First-principles data

At the DFT-r2SCAN level, a rhombohedral C2Pt2Ti3(11-20) slab (R-3m, no. 166) (slab: large) shows a r2SCAN-calculated fluorine adsorption energy ΔE_F of -2.83 eV.